{"compound": "stillwellite-type PrGeBO5", "space_group": "P3_1", "method": "DFT (r2SCAN)", "remark": "signs depend on the cell's orientation", "ionic contribution to the Pockels coefficient r22 [pm/V]": -0.20, "ionic contribution to the Pockels coefficient r51 [pm/V]": -0.17, "ionic contribution to the Pockels coefficient r33 [pm/V]": 0.00, "ionic contribution to the Pockels coefficient r11 [pm/V]": 0.08, "ionic contribution to the Pockels coefficient r41 [pm/V]": -0.25, "ionic contribution to the Pockels coefficient r13 [pm/V]": 0.06}
{"compound": "C11H7Co2N3O7", "space_group": "P-1", "method": "r2SCAN+rVV10", "valence band edge splitting ΔEv between spin channels [eV]": 0.16, "opposite-spin CBM relative to the overall CBM [eV]": 0.05}
{"compound": "Zr6O2N", "space_group": "Pnnm", "method": "DFT (r2SCAN)", "mean atoms-in-molecules (AIM) charge on Zr [e]": 0.86, "mean atoms-in-molecules (AIM) charge on O [e]": -1.49, "mean atoms-in-molecules (AIM) charge on N [e]": -1.93}
{"compound": "Tl2BeSnF6", "space_group": "P1", "method": "DFT (r2SCAN)", "splitting of the top two valence bands [eV]": 1.07}
{"compound": "BiPdO3", "space_group": "P2_1/m", "method": "DFT (r2SCAN)", "B/G": 2.50, "longitudinal wave speed cL [km/s]": 4.75, "speed of sound (transverse waves) [km/s]": 2.43, "mean sound velocity vm [km/s]": 2.72, "Debye characteristic temperature [K]": 345, "glass limit of κ_lat [W m⁻¹ K⁻¹]": 0.97}
{"compound": "BaMoBiO6", "space_group": "P312", "method": "DFT (r2SCAN)", "formation energy from the elements [eV atom⁻¹]": -2.1}
{"compound": "SrMgAl2Ge2", "space_group": "P-3m1", "method": "DFT (r2SCAN)", "electronic DOS in a window of about ±0.2 eV centered on the Fermi energy [states/eV per atom]": 0.279, "Drude plasma energy ħω_p averaged over directions [eV]": 5.821, "intraband plasma frequency ωp (E ∥ ab) [eV]": 6.913, "Drude plasma frequency for light polarized along c [eV]": 2.463, "directionally averaged resistivity–mean free path product [10⁻¹⁶ Ω m²]": 16.04, "ρλ figure of merit for basal-plane transport [10⁻¹⁶ Ω m²]": 11.85}
{"compound": "RhZn2Ga", "space_group": "P4/mmm", "method": "DFT (PBEsol)", "softest optical mode frequency at q = 0 (negative if unstable) [1/cm]": 122.4, "phonon contribution to the basal-plane electrical resistivity at 300 K [μΩ·cm]": 23.09, "phonon-limited electrical resistivity ρc at 300 K [μΩ·cm]": 21.07, "e-ph coupling constant": 0.854, "average distance an electron travels between collisions at 300 K [nm]": 3.908}